Sr3PdO4 (Pmm2) by r2SCAN → magnetic moment 0.00 μB per atom
Y4Ga2O9 (P21/c), Mg on Y's site, site 4e at 0.27 0.1 0.8, in the growth that favours it most by r2SCAN with HSE06 band edges → defect formation energy E^f for a mid-gap Fermi level 0.79 eV